crystal & space group & system & method & calculated bandgap [eV] \\
\hline
SrY2S3 & P-3m1 & - & hybrid DFT (HSE06) & 0.00 \\
CrRu3(0001) slab & P63/mmc & film thickness 4.2 Å & DFT (r2SCAN) & 0.00 \\